Formula; Symmetry; Case; Method; Remark; Result
Hg₂P₂O₇·2H₂O; P-1; mercury self-interstitial; r²SCAN with HSE06 band edges; further charges may be stable; "ε(2+/0) − Ev 1.96 eV; Ec − ε(2+/0) 1.81 eV"
scheelite YNbO₄; -; magnesium dopant on an yttrium site; HSE06 hybrid DFT; -; "ε(2+/+) − Ev 0.82 eV; Ec − ε(2+/+) 4.63 eV; ε(+/−) − Ev 1.19 eV; Ec − ε(+/−) 4.27 eV"
Ga3AlP4; P-43m; Si on Al's site; HSE06 hybrid DFT; further charges may be stable; "ε(+/0) − Ev 2.25 eV; Ec − ε(+/0) 0.04 eV"
Ga₂TeSe₄; I4/m; selenium vacancy; r²SCAN+rVV10 with HSE06 band edges; -; "ε(2+/0) − Ev 0.40 eV; Ec − ε(2+/0) 1.80 eV; ε(0/−) − Ev 0.57 eV; Ec − ε(0/−) 1.63 eV"
orthorhombic black P; -; substitutional silicon atom; r²SCAN+rVV10 with HSE06 band edges; -; "ε(0/−) − Ev 0.02 eV; Ec − ε(0/−) 0.38 eV"
Sm2CoScO6; P21/c; Mg on Sm's site; HSE06 hybrid DFT; "further charges may be stable; 4f levels left out"; "ε(0/−) − Ev 1.00 eV; Ec − ε(0/−) 3.31 eV"
SrNb2O4; Pbcm; O vacancy, site 4d at 0.49 0.65 0.25; r²SCAN with HSE06 band edges; -; "ε(0/−) − Ev 1.37 eV; Ec − ε(0/−) 0.52 eV; ε(−/2−) − Ev 1.87 eV; Ec − ε(−/2−) 0.02 eV"
BaAuSF; Cmme; oxygen dopant on a fluorine site; HSE06 hybrid DFT; -; "ε(0/−) − Ev 0.05 eV; Ec − ε(0/−) 2.31 eV"